When Co2CuNi2 (space group P-3m1) is calculated with PBEsol, the unit cell volume (Z = 1) is 52.73 Å³. We ran r2SCAN on Cs13LiMgGe16 (space group P21/c) and found that its unit cell volume (Z = 2) is 2538 Å³. We ran r2SCAN on Sc3In3AlN7 (space group Cm) and found that its unit cell volume is 323.8 Å³, its number of atoms in the cell is 28 and its volume per atom is 11.56 Å³. We ran PBEsol on Mg3Nb2O8 (space group C2/m) and found that its unit cell volume (Z = 2) is 306.5 Å³. When Ga4Rh5V (space group Cmmm) is calculated with r2SCAN, the unit cell volume (80 atoms) is 1086 Å³ and the volume per atom is 13.58 Å³. We ran PET-OMat-S (machine-learned potential) on Pb5Si2Sn (space group I-4) and found that its unit cell volume is 576.5 Å³ and its number of atoms in the cell is 16. When Cu2HfNiO6 (space group R3) is calculated with r²SCAN+U, the unit cell volume (hexagonal axes, 30 atoms) is 309.0 Å³. We ran SevenNet-l3i5 (machine-learned potential) on hexagonal cadmium telluride and found that its unit cell volume is 145.6 Å³ and its number of formula units Z is 2. When BiNiPZr2 (space group P63/mmc) is calculated with r2SCAN, the unit cell volume is 190.5 Å³ and the number of atoms in the cell is 10. We ran PET-OMat-S (machine-learned potential) on Pb4SSe2Te (space group Pm) and found that its unit cell volume is 300.6 Å³ and its number of formula units Z is 1. When LaInO3 (lanthanum indate) (space group R3c) is calculated with r2SCAN, the unit cell volume (hexagonal axes, 30 atoms) is 428.7 Å³. We ran PBE on Al9Ir2MnY2 (space group Cmcm) and found that its unit cell volume (56 atoms) is 943.0 Å³. We ran r2SCAN on Hg3TiMoO2F8 (space group Pc) and found that its unit cell volume (30 atoms) is 520.2 Å³. We ran LDA on InN2Sc (space group P4/nmm) and found that its unit cell volume (8 atoms) is 92.15 Å³ and its volume per atom is 11.52 Å³. We ran PBEsol on 4H diamond (carbon) and found that its unit cell volume (8 atoms) is 45.04 Å³. When CoIr3La18Ni2 (space group P-1) is calculated with PBEsol, the unit cell volume is 782.6 Å³ and the number of formula units Z is 1. We ran OFR2 on C15 HoIr2 and found that its unit cell volume (24 atoms) is 418.1 Å³ and its volume per atom is 17.42 Å³. When orthorhombic CoTe2 (space group Pnnm) is calculated with r²SCAN+rVV10, the unit cell volume (Z = 2) is 132.0 Å³ and the volume per atom is 22.00 Å³. We ran r²SCAN+SOC on GaPtRh2 (space group Cmmm) and found that its unit cell volume is 113.2 Å³ and its number of formula units Z is 2. When Ga5KTe8 (space group P2) is calculated with r2SCAN, the unit cell volume is 477.7 Å³, the number of formula units Z is 1 and the volume per atom is 34.12 Å³. When Bi3CuS6Sr (space group Pmc21) is calculated with r2SCAN, the unit cell volume (Z = 2) is 527.3 Å³. We ran LDA on KRb3S4Tl4 (space group P3m1) and found that its unit cell volume is 372.4 Å³ and its number of formula units Z is 1. When AlAsCrO3Sr2 (space group P4/nmm) is calculated with r2SCAN, the unit cell volume (Z = 2) is 240.2 Å³. When IrMgSrZn (space group R3m) is calculated with r2SCAN, the unit cell volume (hexagonal axes, 12 atoms) is 283.8 Å³ and the volume per atom is 23.65 Å³. When HSSeY (space group P21/m) is calculated with r2SCAN, the unit cell volume is 165.6 Å³ and the number of atoms in the cell is 8. When Cu3OPSe3 (space group Cm) is calculated with r2SCAN, the unit cell volume (16 atoms) is 302.1 Å³. When KMnO4 (potassium permanganate) (space group P-4) is calculated with PBE, the unit cell volume (Z = 3) is 322.7 Å³. We ran r²SCAN+U on MgO10V4 (space group P-1) and found that its unit cell volume is 378.9 Å³, its number of atoms in the cell is 30 and its volume per atom is 12.63 Å³. We ran r2SCAN on BaFeMnO8P2 (space group R3) (remark: not the ground state) and found that its unit cell volume (hexagonal axes, 39 atoms) is 485.9 Å³ and its volume per atom is 12.46 Å³. We ran HSE06 on GdH2NO5 (space group P21) and found that its unit cell volume (18 atoms) is 186.3 Å³ and its volume per atom is 10.35 Å³. We ran r2SCAN on Ge2Pu (space group C2/c) and found that its unit cell volume is 262.2 Å³ and its number of formula units Z is 4. We ran PET-OMAD-S (machine-learned potential) on AgAu2Zn (space group P4/mmm) and found that its unit cell volume (Z = 1) is 64.07 Å³ and its volume per atom is 16.02 Å³.